Calculated properties

With PET-OMAD-S (machine-learned potential), we obtain for Pd8TeSe (space group No. 5) a volume of the conventional unit cell of 312.9 Å³ and a number of formula units Z of 2. Calculations on rock-salt TaC (space group Fm-3m) with PET-OMAD-S (machine-learned potential) yield a cell volume V of 87.53 Å³ and a number of atoms in the cell of 8. With PBEsol, we obtain for ZrRhGa (space group No. 189) a unit-cell volume (Z = 3) of 148.6 Å³. Calculations on Sr2PdSi (space group R3m) with r2SCAN+rVV10 yield a unit cell volume (hexagonal axes, 12 atoms) of 392.5 Å³. With r2SCAN, we obtain for La2PdAl3 (space group R-3m) a cell volume V (hexagonal axes, 18 atoms) of 385.9 Å³ and a volume per atom of 21.44 Å³. Calculations on Sr2Cu2Br (space group No. 187) with r2SCAN yield a cell volume (5 atoms) of 136.1 Å³. Calculations on CrOF3 (space group P41) with r2SCAN+U yield a unit-cell volume of 235.4 Å³ and a number of formula units Z of 4. Calculations on ScZr2N3 (space group C2/m) with HISS yield a volume of the unit cell (12 atoms) of 139.4 Å³.